Computed values

## monoclinic Ag₃VO₄, temperature: 900, bands: hse06, doping: 19
Boltzmann transport at a constant relaxation time (r²SCAN's bands fitted to HSE06's, with spin-orbit coupling) results
thermopower at n = 10¹⁹ cm⁻³ and T = 900 K within the constant scattering time approximation: -501 μV/K
electron conductivity effective mass at 900 K and a carrier concentration of 10¹⁹ cm⁻³: 1.41 m0
Nv*K* for 10¹⁹ electrons/cm³ at T = 900 K: 1.2
(S²σ)_max for electron doping (CRTA, τ = 10 fs, T = 900 K): 28.0 μW/(cm K²)
(S²σ)_max for electron doping along the highest-PF axis (CRTA, τ = 10 fs, T = 900 K): 40.0 μW/(cm K²)
ratio of the maximum n-type power factor along the best axis to the worst-axis power factor at the same carrier concentration and 900 K: 1.9